r²SCAN gives TaAu8 (space group I4/mmm, no. 139) a unit-cell volume of 316.4 Å³ and a number of atoms in the cell of 18.
PET-OMAD-S (machine-learned potential) predicts that Ge3Sn3N8 (space group R-3m, no. 166) has a unit-cell volume (hexagonal axes) of 486.0 Å³, a number of formula units Z of 3 and a volume per atom of 11.57 Å³.
HSEsol predicts that RbTbSe2 (space group R-3m, no. 166) has a unit-cell volume (hexagonal axes, 12 atoms) of 358.4 Å³.
r²SCAN predicts that Na3Mn2O5 (space group P-1, no. 2) has a unit-cell volume of 205.6 Å³ and a number of atoms in the cell of 20.